[r²SCAN+rVV10] NbSe2 in No. 187, layer: kind 3 of 3: layer net moment = 0.43 μB per formula unit, layer thickness between outermost nuclei = 3.29 Å, layer strain when freed = 0.4 %, layer spacing in the crystal = 6.36 Å, shortest contact between layers = 3.60 Å